Calculated properties

film of ZrSi on Si(110), with Sb segregation by r2SCAN with HSE06 band edges (remark: this method failed its lab check) → ΦBn 0.23 eV, ΦBp 0.89 eV
hafnium tin fluoride (HfSnF6) (space group P2/c, #13) by r2SCAN+rVV10 → E above hull 0.0 meV/atom, E_coh per atom 5.43 eV atom⁻¹, crystallographic density Dx 6.41 g/cm3, E_form (SOC) -3.485 eV atom⁻¹
intermetallic PaPt3 (0001) surface (space group P6_3/mmc, #194) by r²SCAN → r2SCAN-calculated hydrogen adsorption energy ΔE_H -0.28 eV, r2SCAN-calculated sulfur adsorption energy ΔE_S -1.56 eV, r2SCAN-calculated ΔΔE_ads(H − S) 1.28 eV
barium copper gallium sulfide (BaCu3GaS4) (space group P3_221, #154) by r²SCAN → atomic volume 20 Å³ per atom